First-principles data

Task: estimate the PBEsol result for Ga$_2$AlN$_3$ (P3m1).
Answer: cell volume V 66.56 Å³, number of atoms in the cell 6 and volume per atom 11.09 Å³

Task: estimate the MACE-MPA-0 (machine-learned potential) result for K$_2$TaBr$_6$ (Fm$\bar{3}$m).
Answer: unit-cell volume 1234 Å³ and number of atoms in the cell 36

Task: estimate the PET-OMAD-S (machine-learned potential) result for CaAlGe (P$\bar{6}$m2).
Answer: volume of the unit cell 66.56 Å³ and number of atoms in the cell 3

Task: estimate the r²SCAN result for silicon dioxide (I4$_1$/amd).
Answer: volume of the unit cell (Z = 4) 102.6 Å³

Q: What does r²SCAN+U+rVV10 give for Cs$_3$NaMnCl$_6$ (R$\bar{3}$c)?
A: The unit cell volume (hexagonal axes, 66 atoms) is 2053 Å³.

Q: What does revPBE give for SnSi3 (P-4m2)?
A: The unit cell volume is 97.04 Å³ and the number of atoms in the cell is 4.

Task: estimate the PET-OMat-S (machine-learned potential) result for GST124 (I$\bar{4}$m2).
Answer: volume of the conventional unit cell 454.2 Å³ and number of atoms in the cell 14

Task: estimate the r²SCAN+U result for K$_2$Co$_3$F$_8$ (C2/m).
Answer: unit cell volume 399.4 Å³, number of formula units Z 2 and volume per atom 15.36 Å³

Task: estimate the MACE-MPA-0 (machine-learned potential) result for Rb$_2$KIn$_3$Sb$_2$ (R$\bar{3}$m).
Answer: unit-cell volume (hexagonal axes) 903.1 Å³ and number of atoms in the cell 24

Q: What does PW91 give for Na$_3$LiH$_4$ (Pm$\bar{3}$m)?
A: The cell volume is 103.6 Å³, the number of formula units Z is 1 and the volume per atom is 12.96 Å³.

Task: estimate the r²SCAN+rVV10 result for Mn3Co4Al (I4/mmm).
Answer: cell volume (Z = 2) 180.6 Å³

Task: estimate the PET-OMat-S (machine-learned potential) result for BaSn$_2$ (Pnma).
Answer: unit-cell volume (24 atoms) 909.0 Å³

Q: What does r²SCAN give for BaScPd2 (P4/mmm)?
A: The cell volume is 90.48 Å³, the number of atoms in the cell is 4 and the volume per atom is 22.62 Å³.

Q: What does r²SCAN give for BaZrTeO$_6$ (P$\bar{3}$1c)?
A: The unit-cell volume (18 atoms) is 290.9 Å³.

Q: What does LDA give for ZrAuCuZn (F$\bar{4}$3m)?
A: The cell volume V (Z = 4) is 246.3 Å³.

Task: estimate the PBEsol result for LaPd$_2$Al (R$\bar{3}$m).
Answer: unit-cell volume (hexagonal axes, 12 atoms) 242.6 Å³ and volume per atom 20.22 Å³

Q: What does PBE give for Pt$_2$Ni$_2$GeSi$_3$ (Pm)?
A: The cell volume (8 atoms) is 113.0 Å³.

Q: What does r²SCAN give for LaPd4Ag (Cmmm)?
A: The unit cell volume is 226.9 Å³ and the number of atoms in the cell is 12.

Q: What does HSE06+D3 give for Ca$_2$Al$_2$Te$_5$ (P$\bar{3}$m1)?
A: The conventional cell volume is 296.7 Å³, the number of formula units Z is 1 and the volume per atom is 32.96 Å³.

Task: estimate the r²SCAN+rVV10 result for holmium chromite (Pnma).
Answer: volume of the unit cell 214.4 Å³ and number of atoms in the cell 20

Q: What does HSE06 give for Ba$_2$ScSbO$_6$ (Fm$\bar{3}$m)?
A: The volume of the unit cell (Z = 4) is 553.3 Å³ and the volume per atom is 13.83 Å³.

Q: What does r²SCAN+SOC give for Au$_2$ZnGa$_3$ (P4$_2$/mcm)?
A: The volume of the conventional unit cell is 221.7 Å³, the number of atoms in the cell is 12 and the volume per atom is 18.47 Å³.

Task: estimate the MACE-MPA-0 (machine-learned potential) result for Ti4PdNi3Si4 (Pm).
Answer: unit cell volume 164.1 Å³ and number of atoms in the cell 12

Q: What does r²SCAN give for SnSi5 (P21/m)?
A: The conventional cell volume is 794.9 Å³, the number of formula units Z is 6 and the volume per atom is 22.08 Å³.